With r2SCAN, we obtain for hexagonal Y3NiIn3Ge2 (P-62m) a mean Y Bader volume of 16.7 Å^3, a mean Ni Bader volume of 18.0 Å^3, a mean In Bader volume of 23.5 Å^3 and a mean Ge Bader volume of 28.0 Å^3.